Calculated properties

1. BaO4 (C2/c): DFT-LDA unit cell volume (20 atoms) 258.6 Å³, volume per atom 12.93 Å³
2. C10H11NO4 (P-1): r2SCAN+rVV10 unit cell volume 458.6 Å³, number of formula units Z 2